{"compound": "MoGeSi", "space_group": "P4/nmm", "method": "r2SCAN meta-GGA", "unit cell volume (6 atoms) [Å³]": 90.90, "volume per atom [Å³]": 15.15}
{"compound": "zinc-blende GaP", "space_group": "F-43m", "method": "GFN1-xTB (tight binding)", "unit cell volume (8 atoms) [Å³]": 180.2}
{"compound": "Nb2LiKO6", "space_group": "C2", "method": "DFT (PBEsol)", "unit cell volume [Å³]": 275.3, "number of formula units Z": 2}
{"compound": "YHoTl2Se4", "space_group": "P2/m", "method": "r2SCAN+rVV10", "unit cell volume [Å³]": 226.7, "number of atoms in the cell": 8, "volume per atom [Å³]": 28.34}